First-principles data

Calculations on CoPtGa2O6 (C2/c) with r2SCAN+U yield a largest atomic moment of 2.58 μB, a magnetisation of 0.00 T and a lead of parallel spins over the best other order of -2 meV per magnetic atom.
With r2SCAN+U+rVV10, we obtain for monoclinic V(AsO$_4$)F (C2/c) a largest atomic moment of 0.81 μB, a magnetisation of 0.00 T and a lead of parallel spins over the best other order of -5 meV per magnetic atom.
With r2SCAN+U, we obtain for paramontroseite vanadium(IV) oxide (Pnma) a largest atomic moment of 0.80 μB, a magnetisation of 0.36 T and a lead of parallel spins over the best other order of 8 meV per magnetic atom.
Calculations on Zn2Nb2Te5 (Cm) with r2SCAN+rVV10 yield a largest atomic moment of 0.58 μB, a magnetisation of 0.05 T and a lead of parallel spins over the best other order of 2 meV per magnetic atom.
With r2SCAN+U, we obtain for rhombohedral NaBaTi$_4$VTcO$_{14}$ (R3) a largest atomic moment of 1.43 μB, a magnetisation of 0.00 T and a lead of parallel spins over the best other order of -117.4 meV per magnetic atom.
Calculations on trigonal MnZrN$_2$ (P3m1) with DFT (r2SCAN) yield a largest atomic moment of 3.60 μB, a magnetisation of 0.00 T and a lead of parallel spins over the best other order of -330 meV per magnetic atom.
With r2SCAN+U+rVV10, we obtain for triclinic Li$_7$W$_5$O$_{16}$ (P1) a largest atomic moment of 0.58 μB and a magnetisation of 0.00 T.
With r2SCAN+U, we obtain for triclinic YMo$_{16}$O$_{44}$ (P1) a largest atomic moment of 1.34 μB and a magnetisation of 0.01 T.
With DFT (r2SCAN), we obtain for monoclinic Ca$_2$Re$_3$O$_{12}$ (C2/c) a largest atomic moment of 0.14 μB and a magnetisation of 0.05 T.
With DFT (r2SCAN), we obtain for La3Co4Si3BI (Imm2) (remark: the magnetic order is undecided) a largest atomic moment of 0.14 μB, a magnetisation of 0.01 T, a size of the spin polarisation at Fermi level of 23 % and a lead of parallel spins over the best other order of 0.0 meV per magnetic atom.
With DFT (r2SCAN), we obtain for orthorhombic Sc$_2$Fe$_3$Ga$_4$ (Fmmm) a largest atomic moment of 2.58 μB, a magnetisation of 0.43 T, a size of the spin polarisation at Fermi level of 30 % and a lead of parallel spins over the best other order of 4 meV per magnetic atom.
With DFT (r2SCAN), we obtain for CaMnB4 (P4/mmm) a largest atomic moment of 2.76 μB, a magnetisation of 0.00 T, a size of the spin polarisation at Fermi level of 0.00 % and a lead of parallel spins over the best other order of -110 meV per magnetic atom.